DFT results

According to r²SCAN+SOC, mobile electrons in orthorhombic BiCa4NTe [Cmcm, no. 63] (remark: The undoped crystal's own electrons and holes change the coefficient by 10 μV/K or more up to 10¹⁸ per cm³ at 900 K, and the second set's often at heavier doping and lower temperature too. Those values hang on the gap, and on giving electrons and holes the same relaxation time. r2SCAN usually makes a gap too narrow. HSE06 gives these bands a gap of 0.87 eV) has a S (900 K, doping 1e+18 cm⁻³) of -276 μV/K, a S (900 K, doping 1e+19 cm⁻³) of -319 μV/K and a S (900 K, doping 1e+20 cm⁻³) of -150 μV/K.
According to r²SCAN+SOC, electrons in GeTe2 [I-42d] (remark: The undoped crystal's own electrons and holes change the coefficient by 10 μV/K or more up to 10¹⁹ per cm³ at 600 K and up to 10¹⁹ at 900 K, and the second set's often at heavier doping and lower temperature too. Those values hang on the gap, and on giving electrons and holes the same relaxation time. r2SCAN usually makes a gap too narrow. HSE06 gives these bands a gap of 0.61 eV) has a S (900 K, doping 1e+18 cm⁻³) of -44 μV/K, a S (900 K, doping 1e+19 cm⁻³) of -125 μV/K, a S (900 K, doping 1e+20 cm⁻³) of -193 μV/K and a S (900 K, doping 1e+21 cm⁻³) of -80 μV/K.